amorphous 81.5SiO2–8.7Al2O3–9.8GeO2 (mol%) was studied in r²SCAN (remark: a learned potential made the glass), where its static dielectric constant equals 4.378. amorphous B50H23N19Si8 at 1.718 g/cm³ was studied in r²SCAN (remark: a learned potential made the glass), where its static dielectric constant equals 6.268. glassy B-Al-Si-O-N (cation ratio B:Al:Si = 37:36:27, N/(N+O) = 0.32) was studied in r²SCAN (remark: a learned potential made the glass), where its static dielectric constant equals 6.400. amorphous In87Ge13 oxide was studied in r²SCAN (remark: a learned potential made the glass), where its static dielectric constant equals 14.573. amorphous 42.9Al2O3–37.1HfO2–20TiO2 (mol%) was studied in r²SCAN (remark: a learned potential made the glass), where its static dielectric constant equals 13.376. amorphous 61HfO2–27BaO–12WO3 (mol%) was studied in r²SCAN (remark: a learned potential made the glass), where its static dielectric constant equals 14.016. Within r²SCAN, a-Hf0.81Si0.19O1.085N0.61 (remark: a learned potential made the glass) is found to have a static dielectric constant of 18.744. amorphous 57ZrO2–43HfO2 (mol%) was studied in r²SCAN (remark: a learned potential made the glass), where its static dielectric constant equals 23.041. Within r²SCAN, a-Ge40Se39S21 (remark: a learned potential made the glass) is found to have a static dielectric constant of 12.749. amorphous 70.9In2O3–29.1WO3 (mol%) was studied in r²SCAN (remark: a learned potential made the glass), where its static dielectric constant equals 17.873. Within r²SCAN, amorphous 72.4La2O3–19HfO2–8.6ZrO2 (mol%) (remark: a learned potential made the glass) is found to have a static dielectric constant of 26.8. amorphous 87.6SnO2–12.4In2O3 (mol%) was studied in r²SCAN (remark: a learned potential made the glass), where its static dielectric constant equals 15.167. Within r²SCAN, a-Si0.82Zr0.18O0.255N1.163 (remark: a learned potential made the glass) is found to have a static dielectric constant of 10.235. amorphous Ti62Pb38 oxide was studied in r²SCAN (remark: a learned potential made the glass), where its static dielectric constant equals 28.321. amorphous As20Se80 was studied in r²SCAN (remark: a learned potential made the glass), where its static dielectric constant equals 9.562. Within r²SCAN, amorphous Hf44Y31Al25 oxide (remark: a learned potential made the glass) is found to have a static dielectric constant of 16.762.